Calculated properties

[GGA-PBEsol] BaBi2ZrO6 [R3]: average volume per atom = 16.1 Å^3/atom
[r²SCAN] B6 Mg4 O12 S1 [I-43m]: Mg RMS displacement per axis at 298 K = 0.078 Å, B RMS displacement per axis at 298 K = 0.064 Å, O RMS displacement per axis at 298 K = 0.072 Å, S RMS displacement per axis at 298 K = 0.080 Å
[HSE] Ce1 P6 Pa2 Pu3 [C2/m]: computed electronic band gap = 0.00 eV
[r²SCAN+rVV10] Ba2MnHfSe5 [Cmc21]: magnitude of the Mn spin magnetic moment with spin-orbit coupling = 4.13 Bohr magnetons